DFT results

## L10 PtFe
MEAM (force field) results
unit cell volume (Z = 1): 26.67 Å³
volume per atom: 13.34 Å³